Computed values

We ran DD-RSH-CAM on a missing Te atom in BaAgTeF (P4/nmm, #129) and found that its transition level above valence band (-1/-2) is 2.67 eV and its transition level below conduction band (-1/-2) is 0.44 eV.